Calculated properties

With r2SCAN+DMFT at 600 K, we obtain for Na4RuO4 (I4/m) a magnetic ions' share of the states at the poorer edge of that gap of 0.00 %.